Calculated properties

| compound | symmetry | case | method | remark | photon energy at which the absorption coefficient reaches 1 μm⁻¹ [eV] |
|---|---|---|---|---|---|
| stannite ZnCu$_2$GeS$_4$ | I-42m | gap: HSE06, wavelength: 589, thickness: 500 | r2SCAN with independent particles and HSE06's gap, where absorption reaches 1 per μm | - | 1.74 |
| NbTaIn$_2$O$_6$ | R3 | - | r2SCAN with independent particles and HSE06's gap, where absorption reaches 1 per μm | by direct transitions alone, 0.75 eV above the indirect gap | 2.95 |